Calculations on the vacancy–Hf complex (VY–HfY) in cubic yttrium oxide with r²SCAN yield a metastable (−/0) thermodynamic transition level above the valence band edge of 0.51 eV and a metastable (2−/−) thermodynamic transition level above the valence band edge of 0.69 eV. Calculations on Nb4GeC2As [P-6m2] with r²SCAN yield a principal EFG component V_zz at the As site of -4.20 ×10²¹ V/m², a (V_xx − V_yy)/V_zz at the As site of 0.00, an absolute value of eQV_zz/h at the arsenic nucleus of 31.6 MHz and a highest zero-field quadrupole resonance frequency of the As nuclei of 15.8 MHz.